Calculated properties

Crystal, Space group, Functional, Volume of the unit cell (Z = 1) [Å³]
monoclinic Au1 Ir1 La2 Rh1, Pm, hybrid DFT (HSE06), 116.8